With r2SCAN+rVV10, we obtain for orthorhombic NaSnBr3 (No. 36) an energy above hull (E_hull) of 51 meV atom⁻¹, an energy of cohesion of 2.98 eV per atom, a theoretical density of 4.01 g/cm3 and an energy of formation including the spin-orbit interaction of -1.160 eV per atom. Calculations on monoclinic Cs3NpO2Cl4 (No. 15) with r2SCAN+U yield an energy above hull (E_hull) of 0.0 meV atom⁻¹ and a theoretical density of 4.12 g/cm3. Calculations on orthorhombic Rb2Cd5As4 (No. 63) with r2SCAN+rVV10 yield an energy above hull (E_hull) of 0.0 meV atom⁻¹, an energy of cohesion of 2.27 eV per atom and a theoretical density of 5.84 g/cm3. Calculations on hexagonal RbCa(CO3)F (No. 187) with r²SCAN yield an energy above hull (E_hull) of 22 meV atom⁻¹, an energy of cohesion of 5.43 eV per atom and a theoretical density of 3.24 g/cm3.